PBE+U gives SrRu2Mn2O9 (Cmcm) (remark: another spin order may be lower) a net moment of 5.10 μB/formula unit. r²SCAN gives K2Fe2Sn2O7 (P-1) a net moment of 0.00 μB/formula unit. r²SCAN+U gives monoclinic ilvaite CaFe3Si2O8(OH) a net moment of 0.00 μB/formula unit. r²SCAN gives Y8RhGa2 (C2/m) a net moment of 0.00 μB/formula unit. r²SCAN predicts that USbSe4 (C2/m) has a net moment of 0.00 μB/formula unit. r²SCAN+rVV10 gives ThNBr (P4/nmm) a net moment of 0.00 μB/formula unit. r²SCAN predicts that GaAl3 (Pm-3m) has a net moment of 0.00 μB/formula unit. r²SCAN predicts that ZrTaWB6 (P63/mmc) has a net moment of 0.00 μB/formula unit.